Computed values

Ag6Cu [R-3] / PBEsol / unit-cell volume (hexagonal axes) 335.3 Å³ / number of formula units Z 3